crystal & space group & theory & result \\
\hline
BaCrF$_4$ & I4/mcm, #140 & r²SCAN+U & unit-cell volume (Z = 4) 405.8 Å³ \\
Zr$_3$Te & I$\bar{4}$, #82 & DFT-r2SCAN & unit-cell volume (Z = 8) 735.0 Å³; volume per atom 22.97 Å³ \\
Cu$_2$ZnSnS$_4$ (CZTS) & Fmm2, #42 & DFT-r2SCAN & unit-cell volume (32 atoms) 633.8 Å³; volume per atom 19.81 Å³ \\
CdBi$_2$Te$_2$Se$_2$ & C2, #5 & DFT-r2SCAN & unit-cell volume (14 atoms) 449.2 Å³; volume per atom 32.09 Å³ \\
CSe$_2$ (carbon diselenide) & P4$_2$/mnm, #136 & optB88-vdW & unit-cell volume 180.6 Å³; number of atoms in the cell 6 \\
α-aluminum & - & PBE+D3(BJ) & unit-cell volume 63.10 Å³; number of atoms in the cell 4 \\
BaPd$_2$As$_2$ & I4/mmm, #139 & DFT-r2SCAN & unit-cell volume 424.6 Å³; number of formula units Z 4; volume per atom 21.23 Å³ \\
HfCoRuGa & F-43m & DFT-r2SCAN & unit-cell volume 228.0 Å³; number of atoms in the cell 16 \\
Hf$_6$CO$_2$ & P$\bar{3}$1m, #162 & SevenNet-0 (machine-learned potential) & unit-cell volume (9 atoms) 140.8 Å³ \\
MgSeO$_4$ (magnesium selenate) & Cmcm, #63 & PET-OMAD-S (machine-learned potential) & unit-cell volume 293.2 Å³; number of formula units Z 4 \\
Zr$_2$C (dizirconium carbide) & P$\bar{3}$1m, #162 & r²SCAN+SOC & unit-cell volume 153.2 Å³; number of atoms in the cell 9; volume per atom 17.02 Å³ \\
InBP$_2$ & R3m, #160 & DFT-PBE & unit-cell volume (hexagonal axes) 444.2 Å³; number of atoms in the cell 24; volume per atom 18.51 Å³ \\
Rh$_5$Cu & P$\bar{3}$m1, #164 & vdW-DF-cx & unit-cell volume 79.92 Å³; number of formula units Z 1; volume per atom 13.32 Å³ \\
chalcopyrite ZnSiAs2 & I-42d & DFT-HSE06 & unit-cell volume (16 atoms) 345.7 Å³ \\
Nb4Al3 & P6/mmm & DFT-r2SCAN & unit-cell volume (7 atoms) 117.3 Å³; volume per atom 16.76 Å³ \\
Sn$_2$Cd$_6$S$_7$Se & P3m1, #156 & SevenNet-0 (machine-learned potential) & unit-cell volume 454.2 Å³; number of formula units Z 1 \\